Simulation summary

compound; space group; case; method; remark; result
AgCo2F12; P-1; -; r²SCAN+U+rVV10; -; "C44 20.8 GPa; C55 23.4 GPa; C66 17.0 GPa; C14 -3.6 GPa; C15 0.9 GPa; C16 -1.6 GPa"
Nb2C; Pnma; at 300 K; r2SCAN meta-GGA; -; "cutoff frequency for 50% of the phonon heat transport 150 cm⁻¹; cutoff frequency for 90% of the phonon heat transport 213 cm⁻¹"
post-aragonite barium carbonate; -; -; r2SCAN meta-GGA; -; "C44 45.1 GPa; C55 4.0 GPa; C66 19.7 GPa"
ScSbSe3; R3m; point defect Pm_Sb; r²SCAN+rVV10 with HSE06 band edges; further charges may be stable; "ZPL energy for hole capture by the -4 charge state 0.68 eV; E_rel (h⁺ capture at q = -4) 0.51 eV; ⟨ħω⟩ (h⁺ capture, initial q = -4) 11 meV; lower-bound estimate of the Huang–Rhys parameter S for hole trapping in charge state -4 48.6; classical activation barrier to radiationless hole capture at a centre of charge -4 0.01 eV"
Ba2NpSnS6; P2_1/c; -; HSE06 hybrid DFT; -; calculated bandgap energy 1.85 eV
Pb2SSe; C2/m; -; r2SCAN meta-GGA; -; mean atomic volume 28.0 Å^3/atom
F-43m InAs(111)A on P-3m1 Ag2BaS2(0001); -; -; r²SCAN+rVV10; -; "work of separation (WoS) 0.88 J m⁻²; shortest nearest-neighbor distance across the interface 2.63 angstrom; interface dipole Δ -0.17 eV"
TlCoInF6; C2/m; -; r²SCAN+U; -; me* 1.40 m0
pyrochlore Cu2Hg2SF6; -; -; r2SCAN meta-GGA; -; "mean net atomic charge of Cu from Bader analysis 1.41 e; mean net atomic charge of Hg from Bader analysis 0.97 e; mean net atomic charge of S from Bader analysis -0.34 e; mean net atomic charge of F from Bader analysis -0.74 e"
Sr5In2; Ibam; -; r2SCAN meta-GGA; metallic, and in good metals electrons carry most of the heat; "B/G 1.48; compressional wave velocity 3.21 km s⁻¹; vt 1.91 km s⁻¹; mean sound velocity vm 2.12 km s⁻¹; Debye temperature 184 K; κph,min 0.33 W/(m·K)"
K2OsO2Cl4; I4/mmm; -; r²SCAN + SOC; -; "energy separation of the spin-split valence bands 0.00 meV; spin-splitting parameter α of the valence band 0.00 eV Å; spin-orbit-induced spin splitting in the conduction band 0.00 meV; CB spin-splitting coefficient α 0.00 eV Å"
LaCuIn4; Cmcm; -; r2SCAN meta-GGA; -; "unscreened Drude plasma frequency ħω_p 4.16 eV; minimum principal-axis bare plasma energy ħω_p,min 3.68 eV; energy of the lowest plasmon mode 11.90 eV; Q_LSP (−ε′/ε″) at 633 nm 0.51; solar absorptance of an opaque sample 31 %; luminous transmittance T_lum for a 10 nm thin film 20 %"